Crystal; Space group; Case; Theory; Remark; Result
Rh4RuHf5; #123; -; DFT (r2SCAN); -; volume per atom 17.1 Å3/atom
Cd2Zn4S5Te; P3; -4.5% biaxial strain in the (0001) plane, other dimensions held; evGW0@r²SCAN; -; computed direct gap Eg,dir 3.118 eV
monolayer SnS2 on Co(10-10); -; -; r²SCAN+rVV10; the sheet didn't stay whole; "energy per unit area to separate the interface into unrelaxed slabs 5.551 J/m2; interlayer distance 1.368 angstrom; contact work function 4.802 eV; ΔE_vac on adding the sheet 1.079 eV"
Ga4Ag2Ca3; #12; -; DFT (r2SCAN); -; "elastic stiffness constant C44 39.5 GPa; elastic stiffness constant C55 31.6 GPa; elastic stiffness constant C66 39.2 GPa; elastic stiffness constant C15 -13.0 GPa; elastic stiffness constant C25 -4.8 GPa; elastic stiffness constant C35 -15.0 GPa"
Y2Se3 (yttrium(III) selenide); #12; -3% biaxial strain in the (001) plane; hybrid DFT (HSE06); without LO-TO splitting; highest phonon wavenumber at q = 0 (without LO–TO splitting) 238 cm-1
Sr2Pd2Ga; C2/c; -; DFT (r2SCAN); -; "dNN(Pd–Ga) 2.58 angstrom; dNN(Sr–Pd) 3.15 angstrom"
Cs2GdErTe4; P-3m1; -; r²SCAN+rVV10; -; mh* (ab plane) 0.45 m0
CaRuO3 (calcium ruthenium trioxide); #63; -; DFT (r2SCAN); -; "main component Vzz of the EFG tensor at Ca 0.191 ×10²¹ V/m²; asymmetry parameter of the electric field gradient at Ca 0.67; unsigned quadrupole coupling constant (QCC) of Ca 0.189 MHz; frequency of the uppermost Ca NQR line 0.039 MHz; main component Vzz of the EFG tensor at Ru 12.9 ×10²¹ V/m²; asymmetry parameter of the electric field gradient at Ru 0.05"
Al4GaN5; #82; +3% uniaxial strain along [110]; GW (G0W0 from r²SCAN); -; computed direct gap Eg,dir 5.163 eV
In0.49Ga0.19Sn0.18Zn0.14O1.52 glass; -; -; r²SCAN+rVV10; "a learned potential made the glass; this method failed its lab check; its conductivities tend to be low"; "Allen–Feldman κ at 100 K 0.454 W m⁻¹ K⁻¹; Allen–Feldman κ at 150 K 0.596 W m⁻¹ K⁻¹; Allen–Feldman κ at 200 K 0.693 W m⁻¹ K⁻¹; Allen–Feldman κ at 250 K 0.760 W m⁻¹ K⁻¹; Allen–Feldman κ at 400 K 0.862 W m⁻¹ K⁻¹; Allen–Feldman κ at 500 K 0.892 W m⁻¹ K⁻¹"
Rh5Ga2Ge; Pbam; neutral Ga vacancy, 32-atom cell, from the pure elements; hybrid DFT (HSE06); doubtful: it includes the strain energy of another functional's geometry; defect formation energy 3.90 eV
AlRh5Mg2B2; #127; -; DFT (r2SCAN); -; "ρ 8.04 g/cc; energy relative to competing phases -58 meV per atom; cohesive energy Ec 5.42 eV per atom; N(EF) 0.25 per eV per atom"
Ni3B/6H-SiC(000-1) metal-semiconductor junction; -; -; DFT (r2SCAN); -; areal energy density of the interface 1.38 J/m2
ZrPdIn5; P4/mmm; -; DFT (r2SCAN); -; "real part ε1 of the complex permittivity for 633 nm light -0.41; imaginary relative permittivity (2nk) at 633 nm 24"
Nb2BaLiO6F; #119; -; DFT (r2SCAN); -; "dNN(Nb–O) 1.76 angstrom; dNN(Li–O) 2.11 angstrom; dNN(Nb–F) 2.58 angstrom; dNN(Ba–F) 2.73 angstrom"
ZnNa2O2; #14; -; DFT (r2SCAN); -; "bulk-to-shear modulus ratio 2.07; longitudinal elastic wave velocity (vl) 5.50 km/s; shear-wave speed cs 2.98 km/s; mean acoustic wave velocity 3.33 km/s; Debye temperature θD 422 K; κ_min 1.2 W m⁻¹ K⁻¹"
MgV2O6 (magnesium metavanadate); #38; -; DFT (r2SCAN); -; heat capacity per unit mass at constant volume and 298 K 0.714 J g⁻¹ K⁻¹
Sc2Se3 (scandium(III) selenide); #166; -; r²SCAN+rVV10; -; "mh* (ab plane) 1.5 m0; hole effective mass along the c axis 0.38 m0"
Np4CdO12; #2; -; r²SCAN shifted to the HSE06 gap; -; "E_onset (direct absorption, α = 1/μm) 2.93 eV; computed absorption onset relative to the band gap 0.02 eV; E_onset (direct absorption, α = 10/μm) 3.10 eV; α_direct at λ = 589 nm 0.00 per μm; maximum theoretical PV efficiency for a 0.5-micrometer-thick absorber (direct absorption only) 5.3 %"
CoBe2CuO4; #164; temperature: 300; hybrid DFT (HSE06); -; "κph at 300 K along the most thermally conductive direction, from the BTE at the HSE06 level 155.81 W m⁻¹ K⁻¹; directionally averaged lattice thermal conductivity κL of the isotopically pure crystal at 300 K from the HSE06 phonon BTE 129.66 W m⁻¹ K⁻¹; fraction of the scattering of heat-carrying phonons arising from four-phonon (4ph) processes in an HSE06 Boltzmann transport calculation at 300 K 5.4 %; HSE06 BTE mean free path Λ50 at 50% thermal conductivity accumulation at 300 K 84.3 nm; κ_lat (a axis, 300 K, HSE06 BTE) 155.81 W m⁻¹ K⁻¹; κph,b (300 K, HSE06 BTE) 155.81 W m⁻¹ K⁻¹"
MoY2N4; #74; -; DFT (r2SCAN); -; computed min. direct gap 1.57 eV
IrTa; #65; -; hybrid DFT (HSE06); without LO-TO splitting; highest phonon wavenumber at q = 0 (without LO–TO splitting) 188 cm-1
Al2Pt2Ir; #164; at 10 GPa; DFT (LDA); -; density of states N(E) averaged over approximately EF ± 0.2 eV 0.229 states/eV per atom
CoTbH4; #63; -; DFT (r2SCAN); 4f levels left out; computed E_gap 0.06 eV
Pt3YGe; #99; -; r²SCAN+rVV10; -; "shear modulus 56 GPa; tensile modulus 147 GPa"
AgCsCl3; #139; -; r²SCAN+rVV10; -; "real part ε1 of the complex permittivity for 633 nm light -0.61; imaginary relative permittivity (2nk) at 633 nm 1.4"
GaInAuAgTe3Se; #1; temperature: 900, bands: hse06, carriers: holes, doping: 19; r²SCAN's bands fitted to HSE06's (with spin-orbit coupling); -; HSE06+SOC band gap of the bands used 0.81 eV
AlSr2GeP; #11; at 300 K; r²SCAN+rVV10; -; "50% thermal conductivity accumulation frequency 47 cm-1; 90% thermal conductivity accumulation frequency 114 cm-1"
InRu3Zr2; #123; -; DFT (r2SCAN); -; "lightness in the CIE L*a*b* color space 76; a* coordinate in CIELAB color space 0.00; color parameter b* -1; chroma C* 1"
MoIn2O6; #13; -; r²SCAN+rVV10; -; volume per atom 12.2 Å3/atom
Ru2Bi4O11; #2; at 300 K; DFT (r2SCAN); -; "cubic anharmonic force as a percentage of the harmonic force at classical thermal displacements 15; four-phonon share of heat-carrying phonon scattering in per cent 10; percentage contribution of tunneling to thermal conductivity 35"
AlMgCsH6; #74; -; DFT (r2SCAN); -; "electron effective mass along [100] 0.67 m0; electron effective mass along the b axis 0.72 m0; electron effective mass me* along the c direction 0.80 m0"